First-principles data

ordered Hf₀.₂Zr₀.₈C in I4/mmm was studied in PBEsol+SOC, where its ρ (I ∥ a) at 300 K equals 18 μΩ·cm and its c-axis resistivity at 300 K equals 17 μΩ·cm.
MgPdAu₂ in P4/mmm was studied in PBEsol+SOC, where its ρ (I ∥ a) at 300 K equals 5.4 μΩ·cm and its c-axis resistivity at 300 K equals 12 μΩ·cm.
Within r2SCAN, orthorhombic platinum monogermanide is found to have a ρ (I ∥ a) at 300 K of 27 μΩ·cm, an electrical resistivity along the b axis at 300 K of 17 μΩ·cm and a c-axis resistivity at 300 K of 24 μΩ·cm.